Calculated properties

At the r²SCAN+rVV10 level, cubic C(100) deposited on Ba2ZnSb2(010) shows a W_sep of 1.04 J/m², a shortest nearest-neighbour distance across the interface of 2.26 angstrom and an interfacial dipole energy of 2.59 eV.